Computed values

1. BaV2O5 (barium vanadium oxide) in Pmmn, No. 59: r2SCAN+U n-type DOS effective mass 7.8 m₀, conduction band effective density of states Nc at 300 K 5.5e+20 cm^-3, E(next same-spin CB) − E(lowest CB) 0.00 eV, mh 8.8 m₀, valence-band density-of-states effective mass 14 m₀, VB effective density of states at 300 K 1.4e+21 cm^-3
2. Sr11Ru4O24 (strontium ruthenium oxide) in I41/a, No. 88: r2SCAN meta-GGA n-type DOS effective mass 8.9 m₀, conduction band effective density of states Nc at 300 K 6.6e+20 cm^-3, E(next same-spin CB) − E(lowest CB) 0.00 eV, mh 19 m₀, valence-band density-of-states effective mass 11 m₀, VB effective density of states at 300 K 9.7e+20 cm^-3
3. cobalt antimonate in P321, No. 150: r2SCAN+U n-type DOS effective mass 0.19 m₀, conduction band effective density of states Nc at 300 K 2.1e+18 cm^-3, E(next same-spin CB) − E(lowest CB) 3.06 eV, energy separation to the opposite-spin conduction band minimum 0.02 eV, mh 12 m₀, valence-band density-of-states effective mass 9.3 m₀
4. AgRhF6 in P-1: r2SCAN meta-GGA n-type DOS effective mass 3.6 m₀, conduction band effective density of states Nc at 300 K 1.7e+20 cm^-3, E(next same-spin CB) − E(lowest CB) 0.05 eV, energy separation to the opposite-spin conduction band minimum 2.11 eV, mh 2.6 m₀, valence-band density-of-states effective mass 3.5 m₀
5. Al(NO3)(SeO4)·7H2O in P-1, No. 2: r2SCAN+rVV10 n-type DOS effective mass 9.7 m₀, conduction band effective density of states Nc at 300 K 7.6e+20 cm^-3, CB1–CB2 separation 0.05 eV, valence-band density-of-states effective mass 21 m₀, VB effective density of states at 300 K 2.3e+21 cm^-3, splitting of the top two valence bands 0.00 eV
6. Y3NbO7 (yttrium niobium oxide) in C2221, No. 20: r2SCAN meta-GGA n-type DOS effective mass 1.7 m₀, conduction band effective density of states Nc at 300 K 5.6e+19 cm^-3, CB1–CB2 separation 0.10 eV, mh 2.0 m₀, valence-band density-of-states effective mass 2.2 m₀, VB effective density of states at 300 K 8.1e+19 cm^-3
7. RbMnSbTe3 in P21/m, No. 11: r2SCAN+rVV10 n-type DOS effective mass 0.56 m₀, conduction band effective density of states Nc at 300 K 1e+19 cm^-3, E(next same-spin CB) − E(lowest CB) 0.05 eV, mh 0.74 m₀, valence-band density-of-states effective mass 1.7 m₀, VB effective density of states at 300 K 5.4e+19 cm^-3
8. MnHC2O3 in P21/c, No. 14: r2SCAN meta-GGA n-type DOS effective mass 11 m₀, conduction band effective density of states Nc at 300 K 8.6e+20 cm^-3, E(next same-spin CB) − E(lowest CB) 0.00 eV, mh 3.9 m₀, valence-band density-of-states effective mass 7.1 m₀, VB effective density of states at 300 K 4.8e+20 cm^-3
9. Tl3PrPm2Te6 in C2/m: r2SCAN+rVV10 n-type DOS effective mass 2.1 m₀, conduction band effective density of states Nc at 300 K 7.5e+19 cm^-3, CB1–CB2 separation 0.24 eV, mh 0.22 m₀, valence-band density-of-states effective mass 0.22 m₀, VB effective density of states at 300 K 2.5e+18 cm^-3
10. N in P42/mnm: r2SCAN+rVV10 n-type DOS effective mass 1.4 m₀, conduction band effective density of states Nc at 300 K 4.1e+19 cm^-3, CB1–CB2 separation 0.89 eV, mh 6.8 m₀, valence-band density-of-states effective mass 12 m₀, VB effective density of states at 300 K 1e+21 cm^-3
11. BaSrPdF6 (barium strontium palladium fluoride) in Aea2, No. 41: r2SCAN meta-GGA n-type DOS effective mass 27 m₀, conduction band effective density of states Nc at 300 K 3.5e+21 cm^-3, CB1–CB2 separation 0.00 eV, mh 25 m₀, valence-band density-of-states effective mass 27 m₀, VB effective density of states at 300 K 3.6e+21 cm^-3
12. Gd3CuGeS7 in P63, No. 173: r2SCAN meta-GGA n-type DOS effective mass 2.1 m₀, conduction band effective density of states Nc at 300 K 7.7e+19 cm^-3, E(next same-spin CB) − E(lowest CB) 0.07 eV, energy separation to the opposite-spin conduction band minimum 0.01 eV, mh 1.4 m₀, valence-band density-of-states effective mass 1.7 m₀
13. dibasic lead sulfate (Pb3O2(SO4)) in P21/m, No. 11: r2SCAN+rVV10 n-type DOS effective mass 2.8 m₀, conduction band effective density of states Nc at 300 K 1.2e+20 cm^-3, CB1–CB2 separation 0.36 eV, mh 3.0 m₀, valence-band density-of-states effective mass 7.4 m₀, VB effective density of states at 300 K 5.1e+20 cm^-3
14. C14H28Al4B2Br14N4 in P-1, No. 2: r2SCAN+rVV10 n-type DOS effective mass 10 m₀, conduction band effective density of states Nc at 300 K 8e+20 cm^-3, CB1–CB2 separation 1.47 eV, mh 17 m₀, valence-band density-of-states effective mass 7.3 m₀, VB effective density of states at 300 K 4.9e+20 cm^-3
15. GaVMoO6 (gallium vanadium molybdenum oxide) in P42nm, No. 102: r2SCAN+U n-type DOS effective mass 4.5 m₀, conduction band effective density of states Nc at 300 K 2.4e+20 cm^-3, E(next same-spin CB) − E(lowest CB) 0.00 eV, mh 9.3 m₀, valence-band density-of-states effective mass 13 m₀, VB effective density of states at 300 K 1.2e+21 cm^-3
16. RbAg2AsO4 in I-42m: r2SCAN meta-GGA n-type DOS effective mass 0.32 m₀, conduction band effective density of states Nc at 300 K 4.6e+18 cm^-3, CB1–CB2 separation 4.46 eV, mh 1.4 m₀, valence-band density-of-states effective mass 1.4 m₀, VB effective density of states at 300 K 4.2e+19 cm^-3
17. Rb3PaO4 in P2/c: r2SCAN meta-GGA n-type DOS effective mass 11 m₀, conduction band effective density of states Nc at 300 K 9.6e+20 cm^-3, CB1–CB2 separation 0.01 eV, mh 3.2 m₀, valence-band density-of-states effective mass 4.7 m₀, VB effective density of states at 300 K 2.5e+20 cm^-3
18. ZnRh2Se4 (zinc rhodium selenide) in Fd-3m, No. 227: r2SCAN meta-GGA n-type DOS effective mass 1.0 m₀, conduction band effective density of states Nc at 300 K 2.7e+19 cm^-3, CB1–CB2 separation 0.00 eV, mh 1.9 m₀, valence-band density-of-states effective mass 11 m₀, VB effective density of states at 300 K 8.7e+20 cm^-3
19. BaCaTiO4 (barium calcium titanium oxide) in P21/m, No. 11: r2SCAN meta-GGA n-type DOS effective mass 0.72 m₀, conduction band effective density of states Nc at 300 K 1.5e+19 cm^-3, CB1–CB2 separation 0.22 eV, mh 3.7 m₀, valence-band density-of-states effective mass 7.6 m₀, VB effective density of states at 300 K 5.2e+20 cm^-3
20. PtAuF6 in P-1: r2SCAN meta-GGA n-type DOS effective mass 8.7 m₀, conduction band effective density of states Nc at 300 K 6.4e+20 cm^-3, E(next same-spin CB) − E(lowest CB) 0.00 eV, energy separation to the opposite-spin conduction band minimum 1.21 eV, mh 8.5 m₀, valence-band density-of-states effective mass 8.0 m₀
21. manganese thiogallate in P-42m, No. 111: r2SCAN meta-GGA n-type DOS effective mass 0.32 m₀, conduction band effective density of states Nc at 300 K 4.5e+18 cm^-3, E(next same-spin CB) − E(lowest CB) 0.08 eV, mh 1.0 m₀, valence-band density-of-states effective mass 3.7 m₀, VB effective density of states at 300 K 1.8e+20 cm^-3
22. TlLaSe2 (thallium lanthanum selenide) in P63/mmc, No. 194: r2SCAN+rVV10 n-type DOS effective mass 3.5 m₀, conduction band effective density of states Nc at 300 K 1.6e+20 cm^-3, CB1–CB2 separation 0.00 eV, mh 0.40 m₀, valence-band density-of-states effective mass 0.40 m₀, VB effective density of states at 300 K 6.2e+18 cm^-3
23. AsPoBr in P3m1: r2SCAN+rVV10 n-type DOS effective mass 0.18 m₀, conduction band effective density of states Nc at 300 K 1.9e+18 cm^-3, CB1–CB2 separation 0.92 eV, mh 0.24 m₀, valence-band density-of-states effective mass 0.43 m₀, VB effective density of states at 300 K 7.2e+18 cm^-3
24. PbBi2Se2S2 in R-3m: r2SCAN+rVV10 n-type DOS effective mass 0.22 m₀, conduction band effective density of states Nc at 300 K 2.6e+18 cm^-3, CB1–CB2 separation 0.86 eV, mh 0.33 m₀, valence-band density-of-states effective mass 0.32 m₀, VB effective density of states at 300 K 4.5e+18 cm^-3